Calculated properties

* Zn2SiO4-III: DFT-r2SCAN phonon free energy at 50 K 79 meV/atom, phonon free energy at 100 K 77 meV/atom, phonon free energy at 200 K 69 meV/atom, phonon free energy at 298 K 53 meV/atom, phonon free energy at 600 K -28 meV/atom, phonon free energy at 1000 K -189 meV/atom